Simulation summary

FrAuS2 (space group Cmcm)
functional: r2SCAN+rVV10
average volume per atom: 38.2 Å³ per atom

CaZn3SeTe3 (space group R3m)
functional: r²SCAN
softest optical mode frequency at q = 0 (negative if unstable): 21.18 cm⁻¹
ε_∞ (isotropic average): 6.539
directionally averaged long-wavelength refractive index: 2.557

Rb2SiF6 (space group P63mc)
functional: r²SCAN
m_e* in the ab plane: 0.53 m_e
conduction-band effective mass along c: 0.51 m_e

Li3Mg5PbBi3 (space group R3m)
functional: r²SCAN
net magnetic moment μ: 0.00 μ_B/atom

Ga2BN3 (space group Imm2), neutral Ga antisite on the N site (GaN) (next to 1 B), calculated in a cell of 30 atoms
functional: HSE06
calculated largest gap near E_F: 1.792 eV
calculated HOMO-LUMO energy gap ΔE_HL: 1.792 eV

V3Co3Pt2 (space group Pmmm)
functional: r²SCAN
paramagnetic Curie–Weiss temperature: -764 K

Ag3Cu4 (space group Cm), (010) surface, 6.9 Å film
functional: vdW-DF3-opt2
E_vac − E_F: 4.54 eV

Ag2ZrS3 (space group C2/m)
functional: r2SCAN + spin-orbit coupling
r²SCAN energy gap with spin-orbit interaction: 1.08 eV

Sc2OsGa (space group P4/mmm)
functional: r²SCAN
ε_2 at 0.5 eV excluding the intraband (Drude) term: 20
ε_2 at 0.75 eV excluding the intraband (Drude) term: 16
ε_2 at 1 eV excluding the intraband (Drude) term: 5.8
ε_2 at 1.25 eV excluding the intraband (Drude) term: 4.8
ε_2 at 1.5 eV excluding the intraband (Drude) term: 16
ε_2 at 2 eV excluding the intraband (Drude) term: 32

VRhSi (space group Pnma)
functional: r²SCAN
resistivity–mean free path product along the worst axis: 31.1 ×10⁻¹⁶ Ω m²

MgCr(CO3)2 (space group I4/mcm)
functional: r2SCAN+U+rVV10
maximum magnetic moment on an individual atom: 2.87 Bohr magnetons
saturation magnetic polarisation J_s: 0.00 T
min(E_non-FM) − E_FM: -237 meV per magnetic atom

BaSrHfSnO6 (space group F-43m), conduction-band electrons
functional: HSE06 + spin-orbit coupling
thermopower S with 1e+18 carriers/cm³ at 600 K: -450 μV/K
thermopower S with 1e+19 carriers/cm³ at 600 K: -256 μV/K
thermopower S with 1e+20 carriers/cm³ at 600 K: -95 μV/K

CrCoSi (space group Pnma)
functional: r²SCAN
E(VB) − E(VB−1) in the spin channel of the valence-band maximum: 0.07 eV

wurtzite InAs, conduction-band electrons
functional: HSE06 + spin-orbit coupling
(S²σ/τ)_max at T = 300 K: 0.64 ×10¹⁰ W/(m K² s)
(S²σ/τ)_max at T = 600 K: 1.8 ×10¹⁰ W/(m K² s)
(S²σ/τ)_max at T = 900 K: 3.4 ×10¹⁰ W/(m K² s)

Pa7Te (space group Fm-3m)
functional: r²SCAN
average volume per atom: 24.4 Å³ per atom

CrBe12 (space group I4/mmm)
functional: r²SCAN
frequency-pressure slope of the highest phonon mode: 8.5 cm-1/GPa
γ_i of the highest-frequency mode: 1.14
minimum Grüneisen coefficient of vibrational modes with wavenumbers of at least 50 cm-1: 0.83
K_0: 120 GPa

Ti5Ru4Ir (space group P4/mmm)
functional: r²SCAN
average volume per atom: 14.5 Å³ per atom

quartz (SiO2) (space group P3221), F-C pair (F_{i}–C_{Si})
functional: HSE06
remark: some electrons of C_Si–F_i(-3) may be the host's own; C_Si–F_i(-3) may not be converged; C_Si–F_i can rearrange into a lower defect; shallow levels aren't counted
lowest stable net charge: -3 e

Cs2PSe5 (space group P-1), valence-band holes
functional: r2SCAN + spin-orbit coupling
(S²σ/τ)_max at T = 300 K: 5.2 ×10¹⁰ W/(m K² s)
(S²σ/τ)_max at T = 600 K: 5.8 ×10¹⁰ W/(m K² s)
(S²σ/τ)_max at T = 900 K: 6.3 ×10¹⁰ W/(m K² s)

RbPtO6Cl (space group P312)
functional: HSE06+BSE
optical gap (lowest bright exciton): 2.683 eV

RbPdPuS3 (space group P21/m)
functional: r2SCAN+rVV10
saturation magnetic polarisation J_s: 0.29 T
electron spin polarisation at ε_F: 35 %

yuanjiangite (AuSn)
functional: r²SCAN
crystal density: 11.39 g/cc
formation energy with respect to competing phases: -33 meV/atom
cohesive energy: 3.47 eV/atom
DOS at the Fermi level: 0.32 per eV per atom
experimental value: density 11.74 g/cm³ (δ, NiAs type)

Er2MoO6 (space group C2/c)
functional: HSE06
remark: 4f levels left out
calculated minimum vertical gap between the valence and conduction bands: 3.31 eV

Sn2Se3 (space group R-3m)
functional: optB88-vdW
electronic density of states near the Fermi level (within about 0.2 eV): 0.458 states/eV per atom
modulus of rigidity (Hill average): 9.64 GPa
Young's modulus (Voigt–Reuss–Hill average): 26.55 GPa
elastic constant C11: 71.27 GPa
elastic constant C12: 30.74 GPa
elastic constant C13: 25.06 GPa